Calculations on hafnium(III) nitride (HfN) (P63/mmc) with DFT-r2SCAN yield a cell volume V (Z = 8) of 185.9 Å³. With DFT-PBEsol, we obtain for thallous tungstate (Tl2WO4) (I-42m) a unit cell volume of 368.3 Å³, a number of atoms in the cell of 14 and a volume per atom of 26.30 Å³. With rVV10, we obtain for the strontium vanadium manganese phosphide SrVMnP2 (I-4m2) (remark: doubtful) a cell volume (Z = 2) of 184.6 Å³ and a volume per atom of 18.46 Å³. Calculations on the lithium silver hydride LiAgH3 (R3c) with DFT-PBE yield a unit cell volume (hexagonal axes, Z = 6) of 287.6 Å³ and a volume per atom of 9.588 Å³. Calculations on the dysprosium rhenium platinum silicide Dy2RePt3Si4 (P-4m2) with MACE-MPA-0 (machine-learned potential) yield a volume of the unit cell of 172.0 Å³ and a number of formula units Z of 1. Calculations on Ba1 Ca1 Mg1 O6 Te1 (F-43m) with SevenNet-0 (machine-learned potential) yield a cell volume of 526.6 Å³ and a number of atoms in the cell of 40. Calculations on copper(II) titanate (CuTiO3) (Cc) with r2SCAN+U yield a unit cell volume (20 atoms) of 205.8 Å³. With r2SCAN+rVV10, we obtain for As1 Ba3 N1 (Pnma) a unit cell volume (20 atoms) of 618.2 Å³ and a volume per atom of 30.91 Å³. With DFT-r2SCAN, we obtain for Pd3Zn23 (P-6) a volume of the conventional unit cell (26 atoms) of 363.2 Å³. Calculations on Cd5 Mg1 S1 Se2 Te3 (Cm) with PET-OMAD-S (machine-learned potential) yield a unit cell volume (24 atoms) of 725.4 Å³. With PET-OMat-S (machine-learned potential), we obtain for LaLi6Sc intermetallic (R-3m) a unit cell volume (hexagonal axes, 24 atoms) of 550.2 Å³ and a volume per atom of 22.92 Å³. With r2SCAN+D3(BJ)-ATM, we obtain for TiPd2Zn intermetallic (P4/mmm) a volume of the unit cell of 58.91 Å³, a number of atoms in the cell of 4 and a volume per atom of 14.73 Å³. With HSE03, we obtain for Hf3Ga2 intermetallic (P4/mbm) a conventional cell volume (10 atoms) of 194.0 Å³. Calculations on Ge1 O6 Si2 (C222) with DFT-PBEsol yield a volume of the conventional unit cell of 263.8 Å³ and a number of formula units Z of 2. With TPSS, we obtain for monoclinic YbHO2 a unit cell volume of 83.02 Å³ and a number of formula units Z of 2. With DFT-HSE06, we obtain for NbV2Zn3 intermetallic (C2/m) a volume of the conventional unit cell (Z = 2) of 171.6 Å³. With rVV10, we obtain for Cl2 P2 Ti1 Zr1 (Pm) a unit cell volume of 135.4 Å³ and a number of formula units Z of 1. Calculations on the zirconium palladium hydride Zr2PdH2 (I4/mmm) with PET-MAD-S 1.6 (machine-learned potential) yield a volume of the conventional unit cell of 129.6 Å³, a number of atoms in the cell of 10 and a volume per atom of 12.96 Å³. With PET-MAD-S 1.6 (machine-learned potential), we obtain for FrRb2I2Br (Cm) a conventional cell volume (Z = 4) of 1234 Å³. With DFT-r2SCAN, we obtain for the tantalum rhenium cobalt boride TaRe3Co8B4 (Pm) a volume of the conventional unit cell (16 atoms) of 161.1 Å³. With DFT-PBE, we obtain for the indium gallium oxide InGaO3 (R-3c) a volume of the unit cell (hexagonal axes, Z = 6) of 337.3 Å³. Calculations on ScZrBi intermetallic (P4/nmm) with DFT-HSE06 yield a cell volume V (6 atoms) of 145.4 Å³. Calculations on Ga2 In2 P3 Sb1 (Amm2) with DFT-PBEsol yield a conventional cell volume of 395.4 Å³, a number of formula units Z of 2 and a volume per atom of 24.71 Å³. With optB88-vdW, we obtain for Ge1 Mg1 N4 Pb2 (C2) a unit cell volume of 260.0 Å³ and a number of atoms in the cell of 16.